Computed values

We ran r2SCAN+U on Rb2AuPuO6 (I4/mmm) and found that its unit cell volume is 326.6 Å³ and its number of formula units Z is 2.
We ran PBE on IrCuAl<sub>6</sub> (P-6m2) and found that its unit cell volume is 125.1 Å³ and its number of atoms in the cell is 8.
We ran r2SCAN+SOC on Nb<sub>4</sub>Ni<sub>4</sub>SiGe<sub>3</sub> (I4mm) and found that its unit cell volume (24 atoms) is 337.4 Å³.
We ran r2SCAN on ZrPoO<sub>4</sub> (C2/c) and found that its unit cell volume is 310.6 Å³, its number of atoms in the cell is 24 and its volume per atom is 12.94 Å³.
When ZnBeGe2N4 (P-42m) is calculated with r2SCANh, the unit cell volume (8 atoms) is 81.12 Å³.
We ran HISS on VCu (Pm-3m) and found that its unit cell volume (Z = 1) is 25.58 Å³.
When Ga<sub>2</sub>Al<sub>3</sub>O<sub>8</sub> (C2/m) is calculated with PBEsol, the unit cell volume is 254.1 Å³ and the number of formula units Z is 2.
When EuPt4Ag (F-43m) is calculated with PET-OMat-S (machine-learned potential) (remark: not the ground state), the unit cell volume (24 atoms) is 446.3 Å³.
When SnBrF (Pna2<sub>1</sub>) is calculated with r2SCAN+rVV10, the unit cell volume is 279.5 Å³, the number of atoms in the cell is 12 and the volume per atom is 23.29 Å³.
We ran WC on Ca<sub>2</sub>CdSb<sub>2</sub> (Cmc2<sub>1</sub>) and found that its unit cell volume (Z = 4) is 565.9 Å³.
When Zn<sub>2</sub>Si<sub>2</sub>AsP<sub>3</sub> (C2) is calculated with r2SCAN+rVV10, the unit cell volume is 309.6 Å³ and the number of atoms in the cell is 16.
We ran r2SCAN+D3(BJ) on ZrNb2ReS8 (P3m1, no. 156) and found that its unit cell volume is 237.8 Å³, its number of atoms in the cell is 12 and its volume per atom is 19.81 Å³.